Simulation summary

| Formula | Space group | System | Theory | Remark | Result |
|---|---|---|---|---|---|
| C3W2 | P6_3/mmc | - | rVV10 | - | frequency of the lowest Γ-point optical mode (negative values denote imaginary frequencies) -225.1 cm-1 |
| BIn4N3Ti8 | P-3m1 | - | DFT-r2SCAN | - | bulk modulus B0 137 GPa |
| InxAl1−xAs (x = 0.4375)/InP heterojunction, pseudomorphic on InP(110) | - | - | HSE06+SOC | - | conduction-band edge of InP above that of In0.4375Al0.5625As -0.287 eV; valence-band edge of In0.4375Al0.5625As above that of InP 0.174 eV; calculated band gap of In0.4375Al0.5625As 1.50 eV; calculated band gap of InP 1.38 eV |
| GaHfPd6 | P4/mmm | - | DFT-r2SCAN | - | interband ε2 at 3 eV 16; interband ε2 at 5 eV 8.4 |
| Pu2ClF4 | R-3m | - | DFT-r2SCAN | - | E_f -3.71 eV per atom |
| BaCaP2Zn | Cmc2_1 | zinc vacancy | r²SCAN+rVV10 with HSE06 band edges | further charges may be stable | full width at half maximum of the emission band at 300 K for electron capture at charge +4 0.30 eV |
| In2MoO6 | P4_2/mnm | - | r²SCAN shifted to the HSE06 gap | - | refractive index for 589 nm light polarised normal to the c axis 2.45; refractive index at 589 nm for light polarized along c 2.55 |
| Hf2Zn2GeSi | I4mm | (001) surface | DFT-r2SCAN | - | surface energy 1.21 J/m2 |
| Al2As3Ga | P3m1 | in the unit cell of GaAl2P3 | DFT-PBEsol | - | mh* (harmonic average over directions) 0.217 m₀ |
| Bi13O20 | I23 | - | r²SCAN and HSE06 | signs depend on the cell's orientation | piezoelectric modulus d14 -32.1 pC/N |
| Hf4Rh3Ru | P4/mmm | - | DFT-r2SCAN | - | Hf 5d PDOS at EF (states/eV/Hf atom) 0.67; Ru 4d PDOS at EF (states/eV/Ru atom) 0.52; Rh 4d PDOS at EF (states/eV/Rh atom) 0.72 |
| Ga2SnTe | I-42d | (110) surface, 6.5 Å film | HISS+SOC | - | calculated band gap 0.43 eV |
| LiMnO2 | Pmmn | (010) surface | DFT-r2SCAN | - | surface energy 0.41 J/m2 |
| KCeIn2Br6 | R3 | - | DFT-HSE06 | - | calculated band gap 3.93 eV |
| Im-3m Ta(110) on Ibam SiSe2(010) | - | - | r²SCAN+rVV10 | this method failed a lab check: work of separation | interfacial work of separation 2.80 J/m2 |
| Au2BaBi2 | I4/mmm | - | r²SCAN+rVV10 | - | Vzz at the Ba nucleus 6.43 ×10²¹ V/m²; EFG asymmetry (Ba) 0.00; magnitude of e²qQ/h at the Ba site 36.7 MHz; highest ν_NQR(Ba) 18.3 MHz; Vzz at the Bi nucleus -47.5 ×10²¹ V/m²; EFG asymmetry (Bi) 0.00 |